Computed values

Formula, Symmetry, Method, Result
InGa2, R-3m, LDA, unit cell volume (hexagonal axes) 197.1 Å³; number of formula units Z 3
LiYPd2P2, P63/mmc, PBEsol, unit cell volume 185.8 Å³; number of formula units Z 2
Y3Ge3Br2, C2/m, r2SCAN+rVV10, unit cell volume (32 atoms) 755.2 Å³; volume per atom 23.60 Å³
ErYRu2, Fm-3m, r²SCAN, unit cell volume (Z = 4) 306.1 Å³